Simulation summary

Crystal; Space group; System; Method; Volume [Å³/atom]
PbBiIO6; P312, #149; -; DFT-r2SCAN; 16.1
CaCuGa4; Cmcm, #63; -; revTPSS; 17.4
Pt3Cu4; R3m; at 3 GPa; DFT-PBEsol; 13.0
ZnLi2SiS4; Pmn21, #31; -; SevenNet-l3i5 (machine-learned potential); 19.8
ScPd5Al4; P4/mmm, #123; -; DFT-r2SCAN; 14.9
Cd3HgSb4As4; R3m, #160; -; r²SCAN-L; 26.9
K4U3NpO12; Im-3m, #229; -; r²SCAN+U; 15.9
Co2Ni4Cu; R-3m, #166; -; DFT-r2SCAN; 10.7